According to r2SCAN+rVV10, nickel cobalt sulfide (NiCo₃S₄) [R3m] has a largest site-resolved magnetic moment of 1.92 Bohr magnetons, a magnetization of 0.00 T, an absolute spin polarisation at the Fermi level of 0.00 % and an energy change from FM to the most stable non-FM ordering of -110 meV per magnetic atom.
At the r²SCAN level, intermetallic Y₄AgGa₃ [P2₁/m] (remark: the magnetic order is undecided) shows a largest site-resolved magnetic moment of 0.15 Bohr magnetons, a magnetization of 0.09 T and an absolute spin polarisation at the Fermi level of 23 %.
According to r²SCAN, intermetallic Fe₂Co₃Ga [P3̄m1] has a largest site-resolved magnetic moment of 3.04 Bohr magnetons, a magnetization of 1.70 T, an absolute spin polarisation at the Fermi level of 68 % and an energy change from FM to the most stable non-FM ordering of 108 meV per magnetic atom.
According to r²SCAN, lithium cobalt hydride (Li₄CoH₄) [I4/m] has a largest site-resolved magnetic moment of 1.06 Bohr magnetons, a magnetization of 0.16 T, an absolute spin polarisation at the Fermi level of 100 % and an energy change from FM to the most stable non-FM ordering of 43 meV per magnetic atom.
At the r²SCAN level, strontium manganese hafnium nitride (SrMn₃HfN₅) [Cmcm] shows a largest site-resolved magnetic moment of 3.20 Bohr magnetons and an energy change from FM to the most stable non-FM ordering of -195.7 meV per magnetic atom.
According to r2SCAN+rVV10, bismuth copper indium oxide (Bi₂CuInO₆) [P2₁/c] has a largest site-resolved magnetic moment of 0.96 Bohr magnetons, a magnetization of 0.00 T and an energy change from FM to the most stable non-FM ordering of -11 meV per magnetic atom.
According to r2SCAN+rVV10, silver bismuth ruthenium oxide (AgBiRuO₄) [P1̄] has a largest site-resolved magnetic moment of 0.66 Bohr magnetons, a magnetization of 0.00 T, an absolute spin polarisation at the Fermi level of 0.00 % and an energy change from FM to the most stable non-FM ordering of -14 meV per magnetic atom.
According to r²SCAN, intermetallic ScVPt₆ [Fm3̄m] has a largest site-resolved magnetic moment of 1.67 Bohr magnetons, a magnetization of 0.11 T, an absolute spin polarisation at the Fermi level of 43 % and an energy change from FM to the most stable non-FM ordering of 64.7 meV per magnetic atom.
According to r2SCAN+rVV10, cubic perovskite MoBaO₃ [Pm3̄m] has a largest site-resolved magnetic moment of 0.80 Bohr magnetons, a magnetization of 0.00 T, an absolute spin polarisation at the Fermi level of 0.00 % and an energy change from FM to the most stable non-FM ordering of -102 meV per magnetic atom.
According to r²SCAN, CuCrO₄ (copper chromate) [Cmcm] has a largest site-resolved magnetic moment of 0.68 Bohr magnetons, a magnetization of 0.00 T and an energy change from FM to the most stable non-FM ordering of -6 meV per magnetic atom.
According to r²SCAN, intermetallic VMo₂Cr [F4̄3m] has a largest site-resolved magnetic moment of 1.73 Bohr magnetons, a magnetization of 0.11 T and an absolute spin polarisation at the Fermi level of 17 %.
At the r2SCAN+rVV10 level, Ti₂AsF [Cmcm] (remark: the magnetic order is undecided) shows a largest site-resolved magnetic moment of 0.94 Bohr magnetons, a magnetization of 0.00 T and an absolute spin polarisation at the Fermi level of 0.00 %.